Calculated properties

orthorhombic TaRh in Pmma, orthorhombic by r2SCAN => lattice constant a 13.70 Å, lattice constant b 2.848 Å, lattice constant c 4.807 Å, density 15.08 g/cm³, mean distance to the nearest neighbour 2.746 Å